DFT results

According to MVS, Zr2W2N3 (C2/m) (+1.6% uniaxial strain along [100]) has an electronic density of states near the Fermi level (within about 0.2 eV) of 0.233 states/eV per atom. At the WC level, GeO6TeY (P312, #149) (remark: doubtful: the average over energy may be far from the value at the Fermi level itself, and can even change the other way) shows an electronic density of states near the Fermi level (within about 0.2 eV) of 0.485 states/eV per atom. According to r²SCAN+SOC, VMn3 (Pm-3m) has an electronic density of states near the Fermi level (within about 0.2 eV) of 1.398 states/eV per atom. According to BEEF-vdW, Cu2P2PbSr (P-3m1, #164) has an electronic density of states near the Fermi level (within about 0.2 eV) of 0.234 states/eV per atom. According to HSE12, a PtTa5W4(110) slab (P4/mmm, #123) (9.1 Å film) has an electronic density of states near the Fermi level (within about 0.2 eV) of 0.482 states/eV per atom. At the DFT-LDA level, a Cr3Pd2(110) slab (I4/mmm, #139) (3.9 Å film) shows an electronic density of states near the Fermi level (within about 0.2 eV) of 1.185 states/eV per atom. At the HSE06 hybrid DFT level, LaYCu4 (F-43m) shows an electronic density of states near the Fermi level (within about 0.2 eV) of 0.802 states/eV per atom. At the DFT (PBEsol) level, CdMnZr2 (P4/mmm, #123) (at 7.5 GPa) shows an electronic density of states near the Fermi level (within about 0.2 eV) of 0.837 states/eV per atom and a mean carrier speed at the Fermi energy of 3.223 10⁵ m/s. According to r²SCAN+SOC, Fe3Zn (Pm-3m, #221) has an electronic density of states near the Fermi level (within about 0.2 eV) of 0.713 states/eV per atom, a maximum atom-resolved spin moment of 2.701 μ_B and a maximum absolute local orbital moment of 0.048 μ_B. At the HSE06 hybrid DFT level, ErLaLi2Si2 (P-3m1, #164) shows an electronic density of states near the Fermi level (within about 0.2 eV) of 0.142 states/eV per atom, a spin polarisation near the Fermi level of 13.54 % and a maximum atom-resolved spin moment of 3.037 μ_B. At the r2SCAN meta-GGA level, Hg2SSn2Te3 (Pmmm, #47) (on the lattice of Pb2Sn2STe3) shows an electronic density of states near the Fermi level (within about 0.2 eV) of 0.374 states/eV per atom. According to r2SCAN meta-GGA, Mn2CuIn3 (P4/mmm) has an electronic density of states near the Fermi level (within about 0.2 eV) of 0.510 states/eV per atom, a spin polarisation near the Fermi level of -31.65 % and a maximum atom-resolved spin moment of 3.789 μ_B. According to DFT (PBEsol), Ti4MnMoNi2 (P4/mmm) has an electronic density of states near the Fermi level (within about 0.2 eV) of 0.777 states/eV per atom, a shear modulus (VRH average) of 55.87 GPa, an E_VRH of 152.0 GPa, an elastic stiffness constant C11 of 261.0 GPa, an elastic stiffness constant C12 of 176.4 GPa and an elastic stiffness constant C13 of 115.3 GPa. At the r2SCAN meta-GGA level, Mn3NZn antiperovskite shows an electronic density of states near the Fermi level (within about 0.2 eV) of 0.345 states/eV per atom, a spin polarisation near the Fermi level of -56.18 % and a maximum atom-resolved spin moment of 3.275 μ_B. Experimentally, it has an ordered moment of 0.617 μB (cubic, for Mn, 4.2 K, Mn I site). At the r2SCAN meta-GGA level, PtCu3Al3 (R3m) shows an electronic density of states near the Fermi level (within about 0.2 eV) of 0.319 states/eV per atom. According to AM05, In2TiY2 (Immm, #71) has an electronic density of states near the Fermi level (within about 0.2 eV) of 1.091 states/eV per atom, a spin polarisation near the Fermi level of 11.22 % and a maximum atom-resolved spin moment of 0.828 μ_B. At the WC level, CoMn2Sn (F-43m, #216) shows an electronic density of states near the Fermi level (within about 0.2 eV) of 1.360 states/eV per atom and a mean carrier speed at the Fermi energy of 2.090 10⁵ m/s. At the MS-PBEl level, a Mo6Ta(100) slab (I4/mmm, #139) (7.9 Å film) shows an electronic density of states near the Fermi level (within about 0.2 eV) of 1.013 states/eV per atom. At the r2SCAN meta-GGA level, MoAs2 (Cmc21) (-1% biaxial strain in the (001) plane) shows an electronic density of states near the Fermi level (within about 0.2 eV) of 0.167 states/eV per atom, a strain energy of 3.424 meV/atom and an average in-plane stress (σ_xx + σ_yy)/2 (tensile > 0) of -3.133 GPa. At the DFT-LDA level, OSc3Ti (Pm-3m, #221) (on the lattice of Sc3SnO) shows an electronic density of states near the Fermi level (within about 0.2 eV) of 1.567 states/eV per atom and a spin polarisation near the Fermi level of -3.86 %. According to rev-vdW-DF2, hexagonal FeGe (-2.4% uniaxial strain along [1-100]) has an electronic density of states near the Fermi level (within about 0.2 eV) of 0.827 states/eV per atom, a spin polarisation near the Fermi level of -50.21 % and a maximum atom-resolved spin moment of 1.560 μ_B. Experiment gives unstrained FeGe (hexagonal, P6/mmm) an ordered moment of 1.7 μB (for Fe, neutron diffraction). At the LAK level, Ge2Pb2Sn (Imm2, #44) shows an electronic density of states near the Fermi level (within about 0.2 eV) of 0.164 states/eV per atom. According to r2SCAN meta-GGA, CdGeBi2 (I-42d) has an electronic density of states near the Fermi level (within about 0.2 eV) of 0.078 states/eV per atom. At the DFT (PBEsol) level, AgP2PdSr2 (P-6m2, #187) shows an electronic density of states near the Fermi level (within about 0.2 eV) of 0.224 states/eV per atom, a shear modulus (VRH average) of 39.06 GPa, an E_VRH of 99.47 GPa, an elastic stiffness constant C11 of 156.6 GPa, an elastic stiffness constant C12 of 73.53 GPa and an elastic stiffness constant C13 of 34.04 GPa.